First-principles data

Formula  Space group  System  Method  Remark  Result
HfCaS3  Pnma, #62  lanthanum atom occupying a calcium lattice site (La_Ca)  r²SCAN with HSE06 band edges  -  donor level (1+/0) above E_v 2.33 eV; donor level (1+/0) below E_c 0.01 eV
CuBiO2  P21/m, #11  magnesium atom occupying a copper lattice site (Mg_Cu)  r²SCAN+rVV10 with HSE06 band edges  -  donor level (1+/0) above E_v 1.82 eV; donor level (1+/0) below E_c 0.01 eV
ordered Ba0.5Ca0.5O  Pnma, #62  oxygen vacancy (V_O), site 4c at 0.16 0.25 0.75  r²SCAN with HSE06 band edges  further charges may be stable  double donor level (2+/1+) above E_v 2.34 eV; double donor level (2+/1+) below E_c 1.93 eV; donor level (1+/0) above E_v 3.66 eV; donor level (1+/0) below E_c 0.61 eV
Bi2S6O21  P-1  interstitial Cu  HSE  further charges may be stable  double donor level (2+/1+) above E_v 2.58 eV; double donor level (2+/1+) below E_c 3.44 eV; transition level (1+/1-) above E_v 3.68 eV; transition level (1+/1-) below E_c 2.34 eV